How well do first-principles methods describe η-Mn3N2?

Formation energy
- expt.: -204.2 kJ/mol, or -0.4233 eV/atom (formation enthalpy, tetragonal)
- expt.: -191.6 kJ/mol, or -0.39722 eV/atom (formation enthalpy, η, 298 K)
- calculated, r2SCAN+rVV10: -0.642 eV/atom
- calculated, r2SCAN meta-GGA: -0.585 eV/atom
- calculated, r2SCAN+U: -0.351 eV/atom

Lattice constant a
- expt.: 2.974 Å (tetragonal)
- calculated, r2SCAN meta-GGA: 2.962 Å

Heat capacity at 300 K
- expt.: 29.1 cal/(mol K) (heat capacity, 293 K)
- expt.: 28.87 cal/(mol K) (heat capacity, η, 298 K, calorimetry)
- calculated, r2SCAN meta-GGA: 104 J/(K mol Mn3N2)